Computed values

Na3VBr6 (space group C2) / r²SCAN+U+rVV10 / theoretical smallest direct band-gap energy Eg,dir: 1.48 eV
Tl2ThSe3 (space group C2/m) / r²SCAN+rVV10 / theoretical smallest direct band-gap energy Eg,dir: 2.24 eV / theoretical E_gap with SO coupling: 1.84 eV
hexagonal NiS / r²SCAN0 / theoretical smallest direct band-gap energy Eg,dir: 4.12 eV
CaY2HfO6 (space group R3) / r²SCAN / theoretical smallest direct band-gap energy Eg,dir: 5.37 eV / theoretical E_gap with SO coupling: 5.24 eV
NaSb (space group P2_1/c) / r²SCANh / theoretical smallest direct band-gap energy Eg,dir: 1.26 eV [experiment: band gap = 0.82 eV]
LiPbNdIrO6 (space group P2_1) / HSE (remark: 4f levels left out) / theoretical smallest direct band-gap energy Eg,dir: 1.65 eV
YbBPO5 (space group P3221) / HSE / theoretical smallest direct band-gap energy Eg,dir: 3.38 eV / theoretical E_gap with SO coupling: 2.72 eV / theoretical SOC-corrected minimum direct gap: 2.72 eV
MgIrTaO6 (space group P42nm) / HSE / theoretical smallest direct band-gap energy Eg,dir: 1.65 eV